DFT results

With r²SCAN, we obtain for MgHf2Cu2 in No. 127 an electrons per atom (filled shells, Hf 5d) of 3.3, a band centre from the Fermi level (filled shells, Hf 5d) of -2.04 eV, an electrons per atom (filled shells, Cu 3d) of 9.6 and a band centre from the Fermi level (filled shells, Cu 3d) of -3.83 eV.